{"formula": "MgZn4Se5", "sg": "P3m1", "case": "Zn vacancy, site 1b at 1/3 2/3 0.7", "xc": "r²SCAN with HSE06 band edges", "transition level above valence band (-1/-2) [eV]": 1.17, "transition level below conduction band (-1/-2) [eV]": 1.34}
{"formula": "Ga₂Te₅ (digallium pentatelluride)", "sg": "#36", "case": "H at an interstitial site (Hᵢ)", "xc": "DFT-HSE06", "transition level above valence band (+1/-1) [eV]": 0.67, "transition level below conduction band (+1/-1) [eV]": 0.57}
{"formula": "ordered SiSe₁.₅S₀.₅", "sg": "#8", "case": "F incorporated on the S sublattice (F_{S})", "xc": "DFT-HSE06", "transition level above valence band (+1/0) [eV]": 1.11, "transition level below conduction band (+1/0) [eV]": 1.78, "transition level above valence band (0/-1) [eV]": 2.01, "transition level below conduction band (0/-1) [eV]": 0.88}
{"formula": "CaAlSiO₄F", "sg": "#15", "case": "missing Ca atom (v_{Ca})", "xc": "DFT-HSE06", "transition level above valence band (-1/-2) [eV]": 1.67, "transition level below conduction band (-1/-2) [eV]": 5.59}
{"formula": "InS (indium monosulfide)", "sg": "#139", "case": "missing In atom (v_{In})", "xc": "r²SCAN with HSE06 band edges", "transition level above valence band (0/-1) [eV]": 0.00, "transition level below conduction band (0/-1) [eV]": 0.62}
{"formula": "MgGeP₂ (magnesium germanium phosphide)", "sg": "#122", "case": "Ge interstitial (Geᵢ)", "xc": "r²SCAN with HSE06 band edges", "transition level above valence band (+2/+1) [eV]": 0.78, "transition level below conduction band (+2/+1) [eV]": 1.33}
{"formula": "ZnAlON", "sg": "Pmc21", "case": "C on O's site", "xc": "r²SCAN with HSE06 band edges", "transition level above valence band (-1/-2) [eV]": 3.03, "transition level below conduction band (-1/-2) [eV]": 0.41}
{"formula": "beta-lead(II) oxide", "sg": "#57", "case": "Co incorporated on the Pb sublattice (Co_{Pb})", "xc": "DFT-HSE06", "transition level above valence band (+2/+1) [eV]": 0.18, "transition level below conduction band (+2/+1) [eV]": 2.78, "transition level above valence band (+1/0) [eV]": 1.23, "transition level below conduction band (+1/0) [eV]": 1.73}
{"formula": "BaNbSbO6", "sg": "P-31c", "case": "Nb vacancy", "xc": "r²SCAN with HSE06 band edges", "transition level above valence band (0/-1) [eV]": 2.30, "transition level below conduction band (0/-1) [eV]": 1.91, "transition level above valence band (-1/-2) [eV]": 3.08, "transition level below conduction band (-1/-2) [eV]": 1.12, "transition level above valence band (-2/-3) [eV]": 3.14, "transition level below conduction band (-2/-3) [eV]": 1.06}
{"formula": "ordered Hf₀.₅Zr₀.₅O₂", "sg": "#7", "case": "Y-Y pair (Y_{Zr}–Y_{Zr}), alloy with ordered site occupancy", "xc": "DFT-r2SCAN", "remark": "the host may rearrange around Y_Zr–Y_Zr(+1)", "transition level above valence band (+1/0) [eV]": 0.01}
{"formula": "2H-molybdenum disulfide", "sg": "#194", "case": "Si at an interstitial site (Siᵢ)", "xc": "r²SCAN+rVV10 with HSE06 band edges", "transition level above valence band (+2/+1) [eV]": 0.81, "transition level below conduction band (+2/+1) [eV]": 0.66}
{"formula": "half-Heusler ScNiSb", "sg": "#216", "case": "C incorporated on the Sb sublattice (C_{Sb})", "xc": "r²SCAN with HSE06 band edges", "transition level above valence band (0/-1) [eV]": 0.02, "transition level below conduction band (0/-1) [eV]": 0.37}